DFT-r2SCAN run on tetragonal perovskite sodium tantalate finished: EFG tensor eigenvalue Vzz for Na = 1.07 ×10²¹ V/m², electric field gradient asymmetry η at the sodium nucleus = 0.43, Na quadrupolar coupling constant CQ (absolute value) = 2.69 MHz, highest Na NQR frequency = 1.38 MHz, EFG tensor eigenvalue Vzz for Ta = 0.56 ×10²¹ V/m², electric field gradient asymmetry η at the tantalum nucleus = 0.00
r2SCAN+U run on manganese aluminate (Imma, #74) finished: EFG tensor eigenvalue Vzz for Mn = -2.78 ×10²¹ V/m², electric field gradient asymmetry η at the manganese nucleus = 0.59, Mn quadrupolar coupling constant CQ (absolute value) = 22.2 MHz, highest Mn NQR frequency = 6.29 MHz
DFT-r2SCAN run on Ag5ScSe4 (C2/m) finished: EFG tensor eigenvalue Vzz for Sc = 1.04 ×10²¹ V/m², electric field gradient asymmetry η at the scandium nucleus = 0.26, Sc quadrupolar coupling constant CQ (absolute value) = 5.54 MHz, highest Sc NQR frequency = 1.18 MHz
DFT-r2SCAN run on K2Cd2PoO6 (C2/m, #12) finished: EFG tensor eigenvalue Vzz for Po = 6.27 ×10²¹ V/m², electric field gradient asymmetry η at the polonium nucleus = 0.40
DFT-r2SCAN run on Sr3AtO7 (Cm, #8) finished: EFG tensor eigenvalue Vzz for At = 11.5 ×10²¹ V/m², electric field gradient asymmetry η at the astatine nucleus = 0.26
DFT-r2SCAN run on Hf3PdZn2 (P4mm, #99) finished: EFG tensor eigenvalue Vzz for Pd = -2.97 ×10²¹ V/m², electric field gradient asymmetry η at the palladium nucleus = 0.00, Pd quadrupolar coupling constant CQ (absolute value) = 47.5 MHz, highest Pd NQR frequency = 14.2 MHz
DFT-r2SCAN run on Y2ScMg6 (P6/mmm, #191) finished: EFG tensor eigenvalue Vzz for Mg = 1.33 ×10²¹ V/m², electric field gradient asymmetry η at the magnesium nucleus = 0.08, Mg quadrupolar coupling constant CQ (absolute value) = 6.42 MHz, highest Mg NQR frequency = 1.92 MHz
DFT-r2SCAN run on Na2TiSiS5 (Cmc21) finished: EFG tensor eigenvalue Vzz for Ti = 2.56 ×10²¹ V/m², electric field gradient asymmetry η at the titanium nucleus = 0.66, Ti quadrupolar coupling constant CQ (absolute value) = 15.3 MHz, highest Ti NQR frequency = 3.13 MHz, EFG tensor eigenvalue Vzz for Si = -3.89 ×10²¹ V/m², electric field gradient asymmetry η at the silicon nucleus = 0.20